DFT results

[DFT-r2SCAN] rhombohedral Ti₂BC [No. 166]: volume of the conventional unit cell (hexagonal axes, 24 atoms) = 257.0 Å³
[DFT-HSE06] MoCo2Cu [I4/mmm]: volume of the conventional unit cell = 91.91 Å³, number of formula units Z = 2, volume per atom = 11.49 Å³
[r2SCAN+rVV10] hexagonal AuZn₂Al₆ [No. 189]: volume of the conventional unit cell (Z = 1) = 146.0 Å³, volume per atom = 16.22 Å³
[DFT-PBE] hexagonal Ta₃Co₃Ge₂Si [No. 174]: volume of the conventional unit cell (Z = 1) = 125.4 Å³
[DFT-r2SCAN] orthorhombic SnSi₉Ge₂ [No. 42]: volume of the conventional unit cell (48 atoms) = 1093 Å³
[vdW-DF3-opt2] rhombohedral BaCuZnAl [No. 160]: volume of the conventional unit cell (hexagonal axes) = 281.0 Å³, number of atoms in the cell = 12, volume per atom = 23.42 Å³
[PET-MAD-S 1.6 (machine-learned potential)] trigonal Cd₄STe₃ [No. 156]: volume of the conventional unit cell = 260.5 Å³, number of formula units Z = 1
[DFT-HSE06] monoclinic Ba₅SnS₆ [No. 12]: volume of the conventional unit cell = 757.2 Å³, number of formula units Z = 2
[DFT-PBEsol] monoclinic AgAsO₃ [No. 12]: volume of the conventional unit cell = 243.0 Å³, number of formula units Z = 4
[PET-OMat-S (machine-learned potential)] monoclinic ordered CdTe₀.₇₅Se₀.₂₅ [No. 8]: volume of the conventional unit cell = 555.2 Å³, number of atoms in the cell = 16
[DFT-PBEsol] orthorhombic CaTiO₃: volume of the conventional unit cell (Z = 4) = 220.6 Å³
[DFT-r2SCAN] tetragonal TiNbPdZn [No. 99]: volume of the conventional unit cell = 63.24 Å³, number of atoms in the cell = 4
[DFT-r2SCAN] trigonal PtCu₅Al₄ [No. 156]: volume of the conventional unit cell = 135.2 Å³, number of atoms in the cell = 10
[r2SCAN+rVV10] tetragonal Ba₂NiBi₅ [No. 107]: volume of the conventional unit cell = 540.5 Å³, number of formula units Z = 2
[SevenNet-l3i5 (machine-learned potential)] orthorhombic VGeGa [No. 43]: volume of the conventional unit cell (Z = 8) = 353.4 Å³, volume per atom = 14.72 Å³
[MACE-MPA-0 (machine-learned potential)] monoclinic Ti₂Pt₃ [No. 12]: volume of the conventional unit cell = 156.3 Å³, number of atoms in the cell = 10